Simulation summary

| crystal | symmetry | theory | result |
|---|---|---|---|
| FPrS | P4/nmm, no. 129 | r2SCAN | unit cell volume 110.8 Å³; number of formula units Z 2 |
| Cd2N2Sr | P-3m1, no. 164 | r2SCAN | unit cell volume 82.59 Å³; number of formula units Z 1 |
| In3Se2Te2 | C2/m, no. 12 | r²SCAN+rVV10 | unit cell volume (Z = 2) 390.9 Å³; volume per atom 27.92 Å³ |
| Ge2MoSi2Ta | Cm, no. 8 | PBE | unit cell volume 181.8 Å³; number of formula units Z 2 |
| F6K2Sn | P-31m, no. 162 | PET-MAD-S 1.6 (machine-learned potential) | unit cell volume (9 atoms) 159.3 Å³ |
| Hg3Zn3Se2Te4 | Pmm2 | r2SCAN | unit cell volume (12 atoms) 357.2 Å³ |
| 1T-NbTe2 | P-3m1 | vdW-DF-cx | unit cell volume (Z = 1) 77.19 Å³ |
| cubic perovskite F3KMn | Pm-3m, no. 221 | optB86b-vdW | unit cell volume 74.15 Å³; number of formula units Z 1 |
| CoGaGe | F-43m, no. 216 | HSE06 | unit cell volume (12 atoms) 173.2 Å³ |
| IrPb3Rb | P6_3/mmc, no. 194 | r²SCAN+rVV10 | unit cell volume (10 atoms) 295.7 Å³ |
| Pb8Cr7OsO32 | P1 | r2SCAN | unit cell volume (Z = 1) 712.3 Å³ |
| NiRhTi6 | I4/mmm, no. 139 | r2SCAN | unit cell volume (Z = 2) 247.5 Å³; volume per atom 15.47 Å³ |
| SnCdSSe | Pmmn | MS0 | unit cell volume (8 atoms) 191.4 Å³ |
| Fe2Ni5 | C2/m | SevenNet-l3i5 (machine-learned potential) | unit cell volume (Z = 2) 153.8 Å³ |
| monoclinic Ga2S3 | - | HSE06 | unit cell volume (20 atoms) 442.8 Å³ |
| As2NbSc | R3m, no. 160 | r2SCAN | unit cell volume (hexagonal axes, Z = 3) 228.1 Å³ |
| AuCuSn2 | P-3m1, no. 164 | PBE | unit cell volume (4 atoms) 85.82 Å³ |
| TiRh4Ir | Cmmm | r2SCAN | unit cell volume 167.6 Å³; number of formula units Z 2 |
| NiAs-type CuSn | - | vdW-DF-cx | unit cell volume 75.40 Å³; number of atoms in the cell 4; volume per atom 18.85 Å³ |
| PbSnZn2Te4 | I-4 | HSE06 | unit cell volume 588.7 Å³; number of formula units Z 2 |
| Sn4SiGe3 | P3m1 | PBEsol | unit cell volume 225.1 Å³; number of atoms in the cell 8 |
| LiScBi2O6 | R3 | HSE06 | unit cell volume (hexagonal axes, Z = 3) 417.4 Å³ |
| AlInN2 | P3m1, no. 156 | PBEsol | unit cell volume 51.61 Å³; number of formula units Z 1 |
| CdHg3Te4 | I-42m, no. 121 | r2SCAN | unit cell volume 567.0 Å³; number of formula units Z 2; volume per atom 35.44 Å³ |